DFT results

Formula	Space group	System	Theory	Result
Y3ZnCu2	P4/mmm	-	PET-MAD-S 1.6 (machine-learned potential)	lowest zone-centre optic mode frequency (negative when imaginary) 61.32 cm-1
Sr3Al2As4	C2/c	Si on Al's site	DFT-HSE06	(+1/0) CTL above the VBM 1.47 eV; (+1/0) CTL below the CBM 0.31 eV; (0/−1) CTL above the VBM 1.54 eV; (0/−1) CTL below the CBM 0.23 eV
SrHg3	P63/mmc	-	DFT-r2SCAN	energy below which phonons contribute half of the electrical resistivity at 77 K 4.0 meV
Pd3B/GaP(001)	-	-	DFT-r2SCAN	interfacial energy γ 0.48 J m⁻²